Simulation summary

When C14H12BClN2O2 (space group C2/m) is calculated with r2SCAN+rVV10 shifted to the HSE06 gap, the onset of direct absorption at 1 per μm is 3.85 eV, the computed onset above band gap is 0.14 eV, the onset of direct absorption at 10 per μm is 4.51 eV, the direct absorption at 589 nm is 0.00 per μm and the efficiency of an ideal solar cell 0.5 μm thick by direct absorption is 0.3 %.
We ran r2SCAN+U+rVV10 shifted to the HSE06 gap on C3H8MnN2O6 (space group Pna2_1, #33) and found that its onset of direct absorption at 1 per μm is 5.29 eV, its computed onset above band gap is 0.24 eV, its onset of direct absorption at 10 per μm is 6.75 eV, its direct absorption at 589 nm is 0.00 per μm and its efficiency of an ideal solar cell 0.5 μm thick by direct absorption is 0.0 %.
We ran r2SCAN shifted to the HSE06 gap on Mg7(HAsO4)4(AsO4)2 (space group P-1, #2) and found that its onset of direct absorption at 1 per μm is 6.05 eV, its computed onset above band gap is 0.43 eV, its onset of direct absorption at 10 per μm is 6.80 eV, its direct absorption at 589 nm is 0.00 per μm and its efficiency of an ideal solar cell 0.5 μm thick by direct absorption is 0.0 %.
We ran r2SCAN+rVV10 shifted to the HSE06 gap on Rb5InI6 (space group C2/m) and found that its onset of direct absorption at 1 per μm is 4.14 eV, its computed onset above band gap is 0.02 eV, its onset of direct absorption at 10 per μm is 4.28 eV, its direct absorption at 589 nm is 0.00 per μm and its efficiency of an ideal solar cell 0.5 μm thick by direct absorption is 0.0 %.
We ran r2SCAN+U shifted to the HSE06 gap on V2SiO5 (space group Fddd, #70) and found that its onset of direct absorption at 1 per μm is 3.30 eV, its computed onset above band gap is 0.29 eV, its onset of direct absorption at 10 per μm is 3.50 eV, its direct absorption at 589 nm is 0.00 per μm and its efficiency of an ideal solar cell 0.5 μm thick by direct absorption is 2.3 %.
We ran r2SCAN shifted to the HSE06 gap on YS2 (yttrium disulfide) (space group C2/m, #12) and found that its onset of direct absorption at 1 per μm is 3.24 eV, its computed onset above band gap is 0.38 eV, its onset of direct absorption at 10 per μm is 3.59 eV, its direct absorption at 589 nm is 0.00 per μm and its efficiency of an ideal solar cell 0.5 μm thick by direct absorption is 2.4 %.
When Gd5O4(TeO3)2Br3 (space group C2/m, #12) is calculated with r2SCAN shifted to the HSE06 gap, the onset of direct absorption at 1 per μm is 4.61 eV, the computed onset above band gap is 0.02 eV, the onset of direct absorption at 10 per μm is 4.67 eV, the direct absorption at 589 nm is 0.00 per μm and the efficiency of an ideal solar cell 0.5 μm thick by direct absorption is 0.0 %.
We ran r2SCAN+U shifted to the HSE06 gap on the francium iron fluoride Fr2Fe3F8 (space group C2/m, #12) and found that its onset of direct absorption at 1 per μm is 4.23 eV, its computed onset above band gap is 1.33 eV, its onset of direct absorption at 10 per μm is 7.39 eV, its direct absorption at 589 nm is 0.00 per μm and its efficiency of an ideal solar cell 0.5 μm thick by direct absorption is 0.0 %.
We ran r2SCAN shifted to the HSE06 gap on the thallium titanium tungsten oxide Tl2TiW3O12 (space group C2, #5) and found that its onset of direct absorption at 1 per μm is 4.30 eV, its computed onset above band gap is 0.07 eV, its onset of direct absorption at 10 per μm is 4.52 eV, its direct absorption at 589 nm is 0.00 per μm and its efficiency of an ideal solar cell 0.5 μm thick by direct absorption is 0.0 %.
We ran r2SCAN shifted to the HSE06 gap on KSbO2 (space group C2/c, #15) and found that its onset of direct absorption at 1 per μm is 3.39 eV, its computed onset above band gap is 0.47 eV, its onset of direct absorption at 10 per μm is 4.45 eV, its direct absorption at 589 nm is 0.00 per μm and its efficiency of an ideal solar cell 0.5 μm thick by direct absorption is 2.3 %.
When CaMg14CoO16 (space group P4/mmm) is calculated with r2SCAN+U shifted to the HSE06 gap, the onset of direct absorption at 1 per μm is 5.67 eV, the computed onset above band gap is 1.14 eV, the onset of direct absorption at 10 per μm is 6.06 eV, the direct absorption at 589 nm is 0.00 per μm and the efficiency of an ideal solar cell 0.5 μm thick by direct absorption is 0.0 %.
When C2H4N3O4PZn (space group Pca2_1, #29) is calculated with r2SCAN+rVV10 shifted to the HSE06 gap, the onset of direct absorption at 1 per μm is 6.88 eV, the computed onset above band gap is 0.05 eV, the onset of direct absorption at 10 per μm is 6.94 eV, the direct absorption at 589 nm is 0.00 per μm and the efficiency of an ideal solar cell 0.5 μm thick by direct absorption is 0.0 %.